DFT results

formula & symmetry & functional & result \\
\hline
La$_2$Au$_{12}$Ga$_7$ & P-3 & r²SCAN & unit cell volume (21 atoms) 403.8 Å³ \\
Pb$_2$InI$_5$ & I4/mcm & r2SCAN+rVV10 & unit cell volume (Z = 4) 1183 Å³ \\
Mo$_{12}$CoIr$_3$ & Fm-3 & PBEsol & unit cell volume 947.7 Å³; number of formula units Z 4 \\
Bi2LaAlO6 & P4/mmm & SevenNet-0 (machine-learned potential) & unit cell volume (10 atoms) 145.4 Å³ \\
Zn$_5$SeTe$_4$ & Imm2 & r²SCAN & unit cell volume (20 atoms) 546.7 Å³ \\
Sn$_2$PbSi & P-6m2 & r²SCAN & unit cell volume (8 atoms) 259.7 Å³; volume per atom 32.47 Å³ \\
Ta$_3$Pt$_2$N & P4$_1$32 & r²SCAN & unit cell volume (Z = 4) 344.4 Å³ \\
Tl$_2$Ca$_4$Te$_5$ & P-3m1 & r²SCAN & unit cell volume (Z = 1) 376.8 Å³ \\
Mg$_2$SeTe & R3m & PET-OMat-S (machine-learned potential) & unit cell volume (hexagonal axes) 367.2 Å³; number of formula units Z 3 \\
zinc-blende GaP & F-43m & r2SCANh & unit cell volume 161.5 Å³; number of formula units Z 4 \\
CdTe & - & r²SCAN & unit cell volume (8 atoms) 281.5 Å³ \\
Mg$_3$ZnO$_4$ & Imm2 & PET-OMat-S (machine-learned potential) & unit cell volume 183.9 Å³; number of formula units Z 2 \\
W$_2$S$_3$Te & Pm & PET-MAD-S 1.6+D3(BJ) (machine-learned potential) & unit cell volume 119.5 Å³; number of formula units Z 1 \\
Zn$_2$Mg$_3$S$_4$Se & R3m & SevenNet-0 (machine-learned potential) & unit cell volume (hexagonal axes, 30 atoms) 678.7 Å³ \\
In$_3$Se$_2$S & Cm & PET-MAD-S 1.6+D3(BJ) (machine-learned potential) & unit cell volume (24 atoms) 677.3 Å³; volume per atom 28.22 Å³ \\
KTh$_2$O$_2$Te$_2$Cl & P4/nmm & r2SCAN+rVV10 & unit cell volume (Z = 2) 396.2 Å³; volume per atom 24.76 Å³ \\
Ag3Hg3Sn4O12 & P-62m & r²SCAN & unit cell volume 347.4 Å³; number of atoms in the cell 22 \\
Cu$_2$BeSnS$_4$ & I-4 & HSE06 & unit cell volume 297.1 Å³; number of atoms in the cell 16; volume per atom 18.57 Å³ \\
Pb$_{18}$Ti$_5$TeO$_{36}$ & Cm & r2SCAN+rVV10 & unit cell volume (Z = 2) 1859 Å³; volume per atom 15.49 Å³ \\
PtRh & R-3m & SevenNet-l3i5 (machine-learned potential) & unit cell volume (hexagonal axes) 89.97 Å³; number of formula units Z 3; volume per atom 15.00 Å³ \\
GaRhF6 & P-421m & r²SCAN & unit cell volume (Z = 2) 190.2 Å³ \\
Sr$_2$GeTe$_5$ & Cm & PBEsol & unit cell volume (Z = 2) 530.4 Å³ \\
GeSiN2O & P21 & PBEsol & unit cell volume 128.9 Å³; number of formula units Z 2 \\
hexagonal close-packed La & - & PET-OMat-S (machine-learned potential) & unit cell volume (2 atoms) 75.28 Å³ \\